First-principles data

With r²SCAN+rVV10, we obtain for SiGeO4 (P-3m1) a cell volume V of 120.4 Å³, a number of formula units Z of 2 and a volume per atom of 10.04 Å³.

Calculations on Nd2O3 (P-3m1) with DFT (PBEsol) yield a cell volume V of 72.17 Å³, a number of atoms in the cell of 5 and a volume per atom of 14.43 Å³.

Calculations on AgCdPS4 (C2) with PET-MAD-S 1.6 (machine-learned potential) yield a cell volume V (14 atoms) of 343.7 Å³.

With r²SCAN+rVV10, we obtain for B2 KCl (Pm-3m) a cell volume V (2 atoms) of 51.98 Å³.

Calculations on KCu3V4O12 (Im-3) with r2SCAN meta-GGA yield a cell volume V (Z = 2) of 384.0 Å³.

Calculations on Ir3Co4 (P-1) with DFT (PBEsol) yield a cell volume V (Z = 2) of 166.9 Å³.

With r²SCAN+U, we obtain for BiCrO3 (Pnma) a cell volume V (20 atoms) of 233.2 Å³.

Calculations on YScCTe (P-6m2) with DFT (PBEsol) yield a cell volume V of 156.7 Å³ and a number of formula units Z of 2.

Calculations on thortveitite-type Mg2As2O7 with DFT (PBEsol) yield a cell volume V (22 atoms) of 261.4 Å³.

Calculations on LuN (Fm-3m) with rev-vdW-DF2 yield a cell volume V (Z = 4) of 105.4 Å³.

Calculations on Sc3GaO6 (R3) with AM05 yield a cell volume V (hexagonal axes) of 335.0 Å³ and a number of formula units Z of 3.

With r2SCAN meta-GGA, we obtain for Li2PbHgF8 (C2/m) a cell volume V (24 atoms) of 317.0 Å³.

With DFT (PBEsol), we obtain for Ru3Ag (Cmmm) a cell volume V (Z = 2) of 112.1 Å³ and a volume per atom of 14.01 Å³.

With r²SCAN+U+rVV10, we obtain for Mn2CrCl6 (C2/m) a cell volume V (18 atoms) of 388.1 Å³.

Calculations on rocksalt CsH with PBE+D3 yield a cell volume V (8 atoms) of 252.1 Å³.

With r2SCAN meta-GGA, we obtain for La8RhGe5 (I-4) a cell volume V (Z = 2) of 815.4 Å³.

Calculations on TiPtSe2Te2 (P3m1) with PBE+D3(BJ) yield a cell volume V (Z = 2) of 275.0 Å³.

With PET-MAD-S 1.6+D3(BJ) (machine-learned potential), we obtain for Sn2S3Se (C2/m) a cell volume V of 569.4 Å³, a number of atoms in the cell of 24 and a volume per atom of 23.73 Å³.

Calculations on PbAt2 (R-3m) with r²SCAN+rVV10 yield a cell volume V (hexagonal axes, Z = 6) of 803.1 Å³.

Calculations on CuCrTe2 (P-4m2) with rev-vdW-DF2 yield a cell volume V (4 atoms) of 97.68 Å³.

Calculations on SrIrRhO6 (P-31m) with DFT (PBEsol) yield a cell volume V (Z = 2) of 245.7 Å³.

Calculations on ZrTi2Co2Si3 (Cmcm) with HSE06 hybrid DFT yield a cell volume V of 445.0 Å³ and a number of formula units Z of 4.

Calculations on WC (P4/nmm) with rSCAN yield a cell volume V (Z = 2) of 41.54 Å³.

With r2SCAN meta-GGA, we obtain for TaNi3 (Pm-3m) a cell volume V of 48.56 Å³, a number of formula units Z of 1 and a volume per atom of 12.14 Å³.

Calculations on InGaPAs (I212121) with PET-OMat-S (machine-learned potential) yield a cell volume V of 400.6 Å³ and a number of atoms in the cell of 16.

Calculations on SiN3Cl (P2_1/m) with DFT (PBEsol) yield a cell volume V of 190.1 Å³ and a number of atoms in the cell of 10.

Calculations on Co2PtNi (Pmmm) with DFT (PBEsol) yield a cell volume V of 46.88 Å³, a number of formula units Z of 1 and a volume per atom of 11.72 Å³.

Calculations on Tb2TeS2 (Immm) with r2SCAN meta-GGA yield a cell volume V (Z = 2) of 306.1 Å³.

Calculations on Na2Te (Fm-3m) with r²SCAN+rVV10 yield a cell volume V (12 atoms) of 379.3 Å³.

Calculations on Mg4Zn2In5 (P2/m) with r2SCAN meta-GGA yield a cell volume V (Z = 1) of 237.3 Å³.

With HSE06 hybrid DFT, we obtain for Nb5MoC6 (P-62m) a cell volume V of 134.0 Å³ and a number of formula units Z of 1.

With DFT (PBEsol), we obtain for Mn3SnC (Pm-3m) a cell volume V (Z = 1) of 57.06 Å³ and a volume per atom of 11.41 Å³.